DFT results

- CaMgIrCu3 [R3m], (10-11) surface: RPBE RPBE-calculated carbon adsorption energy ΔE_C* 1.98 eV